DFT results

## CeIrPb [P-62m]
r2SCAN results
density: 13.04 g/cm³
energy above competing phases: 26 meV/atom
cohesive energy: 5.32 eV/atom
states at Fermi level: 0.84 per eV per atom